DFT (r2SCAN) gives Co2FeGa (Fm-3m) a net moment of 5.2 μB/formula unit. DFT (r2SCAN) predicts that Rb2BeTiO4 (C2221) has a total spin moment per formula unit of 0.00 μB. DFT (r2SCAN) predicts that Y4Mg3Si2 (Amm2) has a magnetic moment per formula unit of 0.00 μB. DFT (r2SCAN) gives Ca5Ta4O15 (P-3c1) a magnetic moment of 0.00 μB/formula unit. r2SCAN+rVV10 predicts that BaPbO3 (Imma) has a magnetic moment of 0.00 μB/formula unit. DFT (PBEsol) gives MnIrCoSn (F-43m) a M_tot per f.u. of 5.01 μB. HISS gives Hf3ZrMn2GaSb2 (Amm2) (remark: not the ground state; doubtful: it relaxed to a cell whose proportions differ from the given one's by over 8%) a magnetic moment per formula unit of 7.09 μB. DFT (r2SCAN) predicts that Co2Rh2NiAg (Amm2) (remark: another spin order may be lower) has a total moment μ_tot of 6.74 μB per formula unit. DFT (r2SCAN) predicts that CsAg2Se2 (I4/mmm) has a magnetic moment per formula unit of 0.00 μB. r2SCAN+rVV10 gives Ge2Se3S (I41/acd) a magnetic moment of 0.00 μB/formula unit. DFT (r2SCAN) predicts that Ba2Sr3Zn4 (P21/c) has a magnetic moment of 0.28 μB/formula unit. DFT (r2SCAN) predicts that NiCr2Se4 (C2/m) has a net magnetic moment of 0.00 μB/formula unit.